Simulation summary

crystal  space group  method  result
LaIr$_{2}$B$_{2}$C  I4/mmm  r²SCAN  Δa/a (%) per 1% ΔV/V 0.33; linear strain along c (%) per 1% increase in volume 0.35
BeGeAsP  Cc  r²SCAN  Δa/a (%) per 1% ΔV/V 0.34; per cent change in b-axis length for a unit-cell volume change of 1 per cent 0.34; linear strain along c (%) per 1% increase in volume 0.32
trigonal Cr$_{2}$S$_{3}$  -  r²SCAN  Δa/a (%) per 1% ΔV/V 0.30; linear strain along c (%) per 1% increase in volume 0.40
Tl$_{2}$HgSiSe$_{4}$  I$\bar{4}$2m  r2SCAN+rVV10  Δa/a (%) per 1% ΔV/V 0.40; linear strain along c (%) per 1% increase in volume 0.21
LuNiAl$_{2}$  Cmcm  r²SCAN  Δa/a (%) per 1% ΔV/V 0.23; per cent change in b-axis length for a unit-cell volume change of 1 per cent 0.42; linear strain along c (%) per 1% increase in volume 0.35
MnAs2O6  P-31m  r2SCAN+U  Δa/a (%) per 1% ΔV/V 0.19; linear strain along c (%) per 1% increase in volume 0.62
PbSe$_{3}$  P2$_{1}$/m  r2SCAN+rVV10  Δa/a (%) per 1% ΔV/V 0.26; per cent change in b-axis length for a unit-cell volume change of 1 per cent 0.09; linear strain along c (%) per 1% increase in volume 0.51
Ti$_{2}$Si$_{2}$O$_{7}$  C2/m  r2SCAN+U  Δa/a (%) per 1% ΔV/V 0.22; per cent change in b-axis length for a unit-cell volume change of 1 per cent 0.45; linear strain along c (%) per 1% increase in volume 0.33